Computed values

CsRb2As [Fm-3m, No. 225]
functional: MS2
cell volume: 630.0 Å³
number of atoms in the cell: 16

SrGaPO [P3m1]
functional: PET-MAD-S 1.6 (machine-learned potential)
cell volume: 77.66 Å³
number of atoms in the cell: 4

In2GaAlN4 [Imm2, No. 44]
functional: GFN1-xTB (tight binding)
cell volume: 242.1 Å³
number of formula units Z: 2
volume per atom: 15.13 Å³

Ge5SnS5Te [P3m1, No. 156]
functional: BEEF-vdW
cell volume: 314.5 Å³
number of atoms in the cell: 12

NiCo2B [Pnma]
functional: PET-OMat-S (machine-learned potential)
cell volume: 149.7 Å³
number of formula units Z: 4
volume per atom: 9.356 Å³

Gd2NiPd3Sn2 [Pn-3m, No. 224]
functional: r2SCAN meta-GGA
cell volume (Z = 2): 304.6 Å³

Fe2Co2PtNi [P4/mmm]
functional: EAM (force field)
cell volume: 69.21 Å³
number of atoms in the cell: 6
volume per atom: 11.53 Å³

BaNiPdP4 [I-4m2, No. 119]
functional: HSE06 hybrid DFT
cell volume: 259.6 Å³
number of atoms in the cell: 14

Ca3Ni2Sn4 [C2/m, No. 12]
functional: MACE-MPA-0 (machine-learned potential)
cell volume: 435.3 Å³
number of formula units Z: 2
volume per atom: 24.18 Å³

C5H7N11O6 [P-1, No. 2]
functional: HSE06+D3(BJ)
cell volume: 590.2 Å³
number of atoms in the cell: 58

In5P2As3 [I-4m2]
functional: r2SCAN-L
cell volume: 550.6 Å³
number of formula units Z: 2

Mg2Cd3O5 [Imm2, No. 44]
functional: r2SCAN meta-GGA
cell volume: 285.3 Å³
number of atoms in the cell: 20